- MnPd3Au (C2/c): r2SCAN meta-GGA modulus of rigidity 51.6 GPa, Young's modulus E 140 GPa, Poisson's ratio σ 0.35, ρ 12.3 g/cm³, K 160 GPa, universal anisotropy 1.1